Simulation summary

| Crystal | Space group | Case | Theory | Result |
|---|---|---|---|---|
| intermetallic NbMo15 | Pm-3m | - | DFT (r2SCAN) | energy above the convex hull 0.0 meV atom⁻¹; cohesive energy (E_coh) 5.71 eV per atom; density of states at the Fermi energy 0.44 per eV per atom; Sommerfeld parameter γ from the bare DOS at E_F 16.6 mJ/(mol K²); mass density 10.09 g/cc |
| LaZn3Si (lanthanum zinc silicide) | I4mm | - | DFT (r2SCAN) | energy above the convex hull 0.0 meV atom⁻¹; cohesive energy (E_coh) 3.11 eV per atom; density of states at the Fermi energy 0.27 per eV per atom; Sommerfeld parameter γ from the bare DOS at E_F 3.15 mJ/(mol K²); mass density 6.44 g/cc |
| intermetallic BaSrIn2Sn2 | P6_3/mmc | - | DFT (r2SCAN) | energy above the convex hull 30 meV atom⁻¹; cohesive energy (E_coh) 3.18 eV per atom; density of states at the Fermi energy 0.29 per eV per atom; Sommerfeld parameter γ from the bare DOS at E_F 4.02 mJ/(mol K²); mass density 5.72 g/cc; ΔH_f (incl. SOC) -0.657 eV per atom |
| Ca2Ir3Ge5 | Ibam | - | DFT (r2SCAN) | energy above the convex hull 3 meV atom⁻¹; cohesive energy (E_coh) 5.13 eV per atom; density of states at the Fermi energy 0.34 per eV per atom; Sommerfeld parameter γ from the bare DOS at E_F 8.1 mJ/(mol K²); mass density 9.36 g/cc; ΔH_f (incl. SOC) -0.622 eV per atom |
| SrRuZnGa2 | P4/mmm | - | DFT (r2SCAN) | energy above the convex hull 0.0 meV atom⁻¹; cohesive energy (E_coh) 3.46 eV per atom; density of states at the Fermi energy 0.29 per eV per atom; Sommerfeld parameter γ from the bare DOS at E_F 3.45 mJ/(mol K²); mass density 5.95 g/cc |
| FeAl | Pm-3m | +1.5% shear strain between [001] and [110] | PBEsol+DMFT | electronic specific heat coefficient 11.162 mJ/(mol K²) |
| Rh3Bi12Cl2 | Fddd | - | r²SCAN+rVV10 | energy above the convex hull 0.0 meV atom⁻¹; cohesive energy (E_coh) 3.31 eV per atom; density of states at the Fermi energy 0.08 per eV per atom; Sommerfeld parameter γ from the bare DOS at E_F 3.4 mJ/(mol K²); mass density 10.06 g/cc; ΔH_f (incl. SOC) -0.281 eV per atom |
| intermetallic MnPdPtAl | F-43m | - | DFT (r2SCAN) | energy above the convex hull 25 meV atom⁻¹; cohesive energy (E_coh) 4.97 eV per atom; density of states at the Fermi energy 0.34 per eV per atom; Sommerfeld parameter γ from the bare DOS at E_F 3.16 mJ/(mol K²); mass density 10.9 g/cc; ΔH_f (incl. SOC) -0.808 eV per atom |